HSE06 run on KNa2VO4 [I-42m] finished: calculated electronic band gap = 5.5 eV
HSE06 run on monoclinic Li2B2Se5 [C2/c] finished: calculated electronic band gap = 2.5 eV
r2SCAN run on hexagonal ScGaS2 [P6_3/mmc] finished: calculated smallest direct gap = 1.28 eV
r2SCAN run on triclinic Li4CrWPo2O12 [P1] finished: distance to the convex hull = 110 meV per atom, cohesive energy per atom = 4.62 eV atom⁻¹, density ρ = 6.26 g cm⁻³, formation energy E_f calculated with spin–orbit coupling (SOC) = -1.751 eV atom⁻¹
r2SCAN run on AgCO2 [P21/c] finished: m_e*[010] = 2.5 m0, effective mass of electrons at an angle of 13° to the normal of the (100) plane = 4.0 m0, effective electron mass at 13° to the c direction = 5.8 m0
r2SCAN run on rhombohedral Y8CP3Se3 [R-3m] finished: Fermi-level DOS projected onto Y 4d orbitals (per eV per Y atom) = 0.68, Fermi-level DOS projected onto C 2p orbitals (per eV per C atom) = 0.045, Fermi-level DOS projected onto P 3p orbitals (per eV per P atom) = 0.077, Fermi-level DOS projected onto Se 4p orbitals (per eV per Se atom) = 0.077
HSE06 run on tetragonal Cr2In [I4/mmm] finished: B_0 = 178 GPa
r2SCAN run on orthorhombic Ca3MgSn2 [Ibam], absolute temperature 600 K finished: κ_L along a = 0.99 W/mK, lattice thermal conductivity along the b axis = 0.97 W/mK, κ_L along c = 1.3 W/mK
HSE06 run on Sc4BiSb2 [I-42d], neutral H interstitial, 28-atom cell finished: average DOS within approximately ±0.4 eV of the Fermi level = 0.765 states/eV per atom
r2SCAN run on Ba2ZnSn3 [Pmm2] finished: volume = 34 Å³/atom
r²SCAN+rVV10 run on orthorhombic SiP2 [Pbam], at 600 K finished: κ_L along a = 5.5 W/mK, lattice thermal conductivity along the b axis = 1.1 W/mK, κ_L along c = 40 W/mK
HSE06 run on glassy La–Si–O (18.2 at.% La, 18.2 at.% Si and 63.6 at.% O), Pt_Si center, averaged over sites (remark: this method failed its lab check; a learned potential made the glass) finished: (−2/−4) level relative to the valence band maximum = 3.89 eV, (−2/−4) level's depth below the conduction band minimum = 1.94 eV
r²SCAN+rVV10 run on rhombohedral GdI [R-3m] finished: average QTAIM charge of Gd = 0.68 e, average QTAIM charge of I = -0.68 e
r²SCAN+rVV10 shifted to the HSE06 gap run on monoclinic RbTl2In3Cl6 [C2/m] finished: refractive index in the long-wavelength limit = 2.08, electronic part of the relative permittivity (ε_el) = 4.32, n(589 nm) = 2.20, long-wavelength refractive-index anisotropy = 0.002, optical birefringence at 589 nm = 0.004, Abbe number V_d = 10
r²SCAN+rVV10 run on monoclinic Cs2RbTlCl4 [P2/m] finished: average QTAIM charge of Cs = 0.85 e, average QTAIM charge of Rb = 0.85 e, average QTAIM charge of Tl = 0.73 e, average QTAIM charge of Cl = -0.82 e
HSE06 run on DyHoMgS4 [Imma] (remark: 4f levels left out) finished: calculated smallest direct gap = 2.73 eV
r²SCAN+U run on MgCoSiO4 olivine, absolute temperature 600 K finished: cutoff frequency for 50% of the phonon heat transport = 86 1/cm, cutoff frequency for 90% of the phonon heat transport = 268 1/cm
r²SCAN+U run on trigonal CrVWO6 [P-31c] finished: average QTAIM charge of Cr = 1.86 e, average QTAIM charge of V = 2.05 e, average QTAIM charge of W = 3.19 e, average QTAIM charge of O = -1.18 e
r²SCAN+U run on VP3O9 [P212121] finished: vanadium 3d occupation number per atom = 3.0, DOS-weighted average of E − E_VBM over occupied V 3d states = -2.10 eV, phosphorus 3p occupation number per atom = 1.0, DOS-weighted average of E − E_VBM over occupied P 3p states = -7.11 eV, oxygen 2p occupation number per atom = 4.9, DOS-weighted average of E − E_VBM over occupied O 2p states = -4.60 eV
r²SCAN+U+rVV10 run on Rb3V2Br9 [P63/mmc], (0001) surface, ending in Rb over 3 Br finished: local magnetic moment of the topmost V atoms = 1.81 μ_B
r²SCAN+rVV10 run on Fr2Na3I5 [C2/m] finished: average QTAIM charge of Fr = 0.82 e, average QTAIM charge of Na = 0.87 e, average QTAIM charge of I = -0.85 e
r2SCAN run on monoclinic K3PrPm2O6 [C2/m] finished: mean atoms-in-molecules (AIM) basin volume for K = 19.5 Å3, mean atoms-in-molecules (AIM) basin volume for Pr = 17.9 Å3, mean atoms-in-molecules (AIM) basin volume for Pm = 16.6 Å3, mean atoms-in-molecules (AIM) basin volume for O = 17.0 Å3
r²SCAN+rVV10 run on monoclinic CsBa2SnS4Cl [P2_1/c] finished: elastic constant C46 = 1.4 GPa
r2SCAN run on Pt2CdZn [P4/mmm] finished: phonon cut-off frequency ν_max = 216 1/cm, mean phonon frequency = 125 1/cm, Θ_D from the first moment of the phonon DOS = 241 K, largest gap in the vibrational density of states (VDOS) = 0 1/cm, zero-point energy (ZPE) = 23.3 meV per atom, specific heat at constant volume at 298 K = 0.170 kJ/(kg K)